Q: What does PW91 give for V3Te4 (C2/m) (remark: other calculations of this phase find no net moment)?
A: The magnetic moment is 2.11 μB per formula unit.

Task: estimate the DFT-r2SCAN result for Mo9Mn3C4 (P63/mmc).
Answer: total magnetic moment 0.00 μB/formula unit

Task: estimate the DFT-r2SCAN result for Sc2BiSb (R-3m).
Answer: total magnetic moment 0.00 μB/formula unit

Q: What does DFT (LDA) give for FePt2Au (P4/mmm)?
A: The net magnetic moment is 3.40 μB per formula unit.

Q: What does DFT-r2SCAN give for CaSiN2 (I-42d)?
A: The total spin moment is 0.00 μB per formula unit.

Q: What does vdW-DF-cx give for Mg2P2Se6 (R-3)?
A: The net magnetic moment is 0.00 μB per formula unit.

Q: What does DFT-r2SCAN give for Zr2Si (P-62m)?
A: The M_tot per f.u. is 0.00 μ_B.

Task: estimate the DFT-r2SCAN result for Ba3NbO6 (P1).
Answer: magnetic moment per formula unit 1.0 μB

Q: What does DFT-PBEsol give for CdTe2 (Pnnm)?
A: The total spin moment is 0.00 μB/formula unit.

Q: What does DFT-r2SCAN give for LiBa2Fe2N3 (C2/c)?
A: The magnetic moment is 0.00 μB/formula unit.

Task: estimate the DFT-PBE result for Fe4IrPb7 (Cm).
Answer: total magnetization 0.00 μB per formula unit

Q: What does DFT-r2SCAN give for Fe6CuSn4 (R-3m) (remark: another spin order may be lower)?
A: The total magnetic moment per formula unit is 14.25 μB.

Q: What does SOGGA11 give for Fe6InPb5 (Imm2) (remark: another spin order may be lower)?
A: The magnetic moment per formula unit is 12.92 μB.

Q: What does DFT-r2SCAN give for NaAg7Ta8O24 (R3)?
A: The total magnetic moment per formula unit is 0.00 μB.

Q: What does r²SCAN+U give for SrFe(PO4)F2 (P21/c)?
A: The magnetic moment per formula unit is 0.00 μB.

Q: What does rev-vdW-DF2 give for ScTe3 (P21/m)?
A: The net moment per formula unit is 0.00 μB.

Q: What does DFT-r2SCAN give for antiperovskite Co3ZnC (remark: other calculations of this phase find no net moment)?
A: The total magnetic moment is 4.53 μB per formula unit.

Task: estimate the optB86b-vdW result for L12-ordered Fe3Pt.
Answer: magnetic moment 8.4 μB/formula unit

Q: What does DFT-r2SCAN give for FePdPt14 (Amm2)?
A: The total magnetization is 8.10 μB per formula unit.

Q: What does r²SCAN+U give for LaCrWO6 (P-31c)?
A: The M_tot per f.u. is 3.00 μ_B.

Q: What does DFT-r2SCAN give for La3Co2C3 (P1) (remark: the magnetic order is undecided)?
A: The magnetic moment is 0.76 μB per formula unit.

Task: estimate the DFT-r2SCAN result for YFeZn5 (P4/mmm) (remark: not the ground state).
Answer: net magnetic moment 0.00 μB per formula unit

Task: estimate the r²SCAN+U result for Na4ZnO3 (Cc).
Answer: total spin moment 0.00 μB/formula unit

Task: estimate the r²SCAN+rVV10 result for K2La6Te7 (Fm-3m).
Answer: total magnetic moment 0.00 μB/formula unit